Computed values

r2SCAN gives LiB₆C (Amm2) (at 300 K) a median free path (heat carriers) of 310 nm, a median speed (heat carriers) of 9.2 km/s and a median lifetime (heat carriers) of 26 ps.

r2SCAN predicts that YGaO₃ (C2/c) (at 600 K) has a median free path (heat carriers) of 15 nm, a median speed (heat carriers) of 2.9 km/s and a median lifetime (heat carriers) of 5.0 ps.

r2SCAN+rVV10 predicts that 1T-platinum disulfide (at 600 K) has a median free path (heat carriers) of 84 nm, a median speed (heat carriers) of 3.1 km/s and a median lifetime (heat carriers) of 20 ps.

r2SCAN predicts that CaZn₂P₂ (P3̄m1) (at 300 K) has a median free path (heat carriers) of 49 nm, a median speed (heat carriers) of 3.1 km/s and a median lifetime (heat carriers) of 15 ps.

r2SCAN predicts that Sr₂PN₃ (Cmce) (at 300 K) has a median free path (heat carriers) of 65 nm, a median speed (heat carriers) of 3.3 km/s and a median lifetime (heat carriers) of 15 ps.

r2SCAN predicts that Ca3Zn3Te2O12 (Ia-3d) (at 300 K) has a median free path (heat carriers) of 69 nm, a median speed (heat carriers) of 3.2 km/s and a median lifetime (heat carriers) of 20 ps.

r2SCAN gives CaHfN2 (R-3m) (at 600 K) a median free path (heat carriers) of 10 nm, a median speed (heat carriers) of 3.5 km/s and a median lifetime (heat carriers) of 3.3 ps.

r2SCAN+rVV10 predicts that Ba₄ZrSe₆ (R3̄c) (at 300 K) has a median free path (heat carriers) of 20 nm, a median speed (heat carriers) of 1.9 km/s and a median lifetime (heat carriers) of 9.3 ps.

r2SCAN gives Rb₃AuGe₄ (Pmmn) (at 300 K) a median free path (heat carriers) of 15 nm, a median speed (heat carriers) of 1.3 km/s and a median lifetime (heat carriers) of 9.4 ps.